Simulation summary

Calculations on Mg$_{4}$Hg$_{4}$S$_{7}$Se in P3m1, trigonal with PET-OMat-S+D3(BJ) (machine-learned potential) yield a cell volume of 392.0 Å³ and a number of formula units Z of 1.

Calculations on cubic gadolinium(III) oxide with BEEF-vdW yield a cell volume (80 atoms) of 1302 Å³.

Calculations on KAg$_{2}$PS$_{4}$ in I222, orthorhombic with MACE-MPA-0 (machine-learned potential) yield a cell volume of 374.7 Å³ and a number of atoms in the cell of 16.

Calculations on Cs$_{3}$NpO$_{4}$(OH)$_{2}$·3H$_{2}$O in C2/c, monoclinic with r²SCAN yield a cell volume of 1162 Å³ and a number of atoms in the cell of 84.

Calculations on ordered In$_{0.6}$Ga$_{0.4}$P$_{0.6}$As$_{0.4}$ in Cm, monoclinic with PET-MAD-S 1.6 (machine-learned potential) yield a cell volume of 487.9 Å³ and a number of atoms in the cell of 20.

With rVV10, we obtain for C$_{4}$H$_{21}$NO$_{6}$ in P2$_{1}$/m, monoclinic (remark: doubtful: the cell isn't fully relaxed) a cell volume of 498.5 Å³ and a number of atoms in the cell of 64.

Calculations on Hf$_{2}$C in P-3m1, trigonal with r²SCAN yield a cell volume (3 atoms) of 49.40 Å³ and a volume per atom of 16.47 Å³.

With r²SCAN, we obtain for CsK$_{2}$Cu$_{3}$Sb$_{2}$ in R-3m, rhombohedral a cell volume (hexagonal axes) of 720.7 Å³ and a number of atoms in the cell of 24.

With PBEsol+U, we obtain for MgCd$_{2}$HgSe$_{4}$ in Pmm2, orthorhombic a cell volume of 223.0 Å³, a number of formula units Z of 1 and a volume per atom of 27.87 Å³.

With r²SCAN, we obtain for Na$_{2}$GeReO$_{6}$ in P2$_{1}$/c, monoclinic a cell volume (20 atoms) of 207.0 Å³.

With PW91, we obtain for L10 FeNi in P4/mmm, tetragonal a cell volume of 22.60 Å³, a number of atoms in the cell of 2 and a volume per atom of 11.30 Å³.

Calculations on La$_{2}$Fe$_{2}$Si$_{2}$C in C2/m, monoclinic with r²SCAN yield a cell volume (14 atoms) of 254.9 Å³.

Calculations on TaCrN$_{2}$ in Imm2, orthorhombic with PET-OMat-S (machine-learned potential) yield a cell volume (8 atoms) of 76.60 Å³.

With MACE-MPA-0 (machine-learned potential), we obtain for ordered Sc$_{0.5}$Ga$_{0.5}$N in Pna2$_{1}$, orthorhombic a cell volume of 208.7 Å³ and a number of atoms in the cell of 16.

Calculations on Re4S5Se3 in P3m1 with PBE+D3(BJ) yield a cell volume (12 atoms) of 212.3 Å³ and a volume per atom of 17.69 Å³.

Calculations on CaSn$_{2}$Se$_{3}$ in P-3m1, trigonal with PBEsol yield a cell volume of 158.5 Å³ and a number of formula units Z of 1.